Calculated properties

[r2SCAN+U] CaCoO₂ (space group P-42₁m, no. 113): cell volume (8 atoms) = 101.8 Å³